Simulation summary

[r2SCAN+rVV10] SbAsS2F2 (space group Pmn2_1): volume of the conventional unit cell (Z = 2) = 210.1 Å³
[PET-OMAD-S (machine-learned potential)] MoSi2-type AlAu2 (space group I4/mmm): unit-cell volume = 96.57 Å³, number of atoms in the cell = 6, volume per atom = 16.09 Å³
[PBEsol] Ca2ZrPbO6 (space group R3): unit cell volume (hexagonal axes) = 406.5 Å³, number of atoms in the cell = 30, volume per atom = 13.55 Å³
[PBE] hcp Sc: cell volume (2 atoms) = 49.26 Å³
[PET-OMat-S (machine-learned potential)] B2 VRu (space group Pm-3m): volume of the unit cell = 27.16 Å³, number of atoms in the cell = 2, volume per atom = 13.58 Å³
[r²SCAN] BaCa5Sr2Ta4O18 (space group P-6): conventional cell volume = 450.8 Å³, number of formula units Z = 1
[r2SCAN+rVV10] KLaAsCl (space group P4/mmm): conventional cell volume = 118.1 Å³, number of atoms in the cell = 4
[SevenNet-l3i5+D3(BJ) (machine-learned potential)] Ga6Se5S (space group Cm): conventional cell volume = 577.5 Å³, number of formula units Z = 2
[PBEsol] MgZn4CdSe6 (space group C2): unit cell volume = 574.5 Å³, number of atoms in the cell = 24, volume per atom = 23.94 Å³
[PBEsol] VFe (space group P4/mmm): unit cell volume = 23.46 Å³, number of formula units Z = 1
[r²SCAN] Ca2Ag3InAl4 (space group P-4m2): volume of the unit cell (Z = 1) = 212.9 Å³
[r²SCAN] C15 HfMo2: unit cell volume = 430.6 Å³, number of atoms in the cell = 24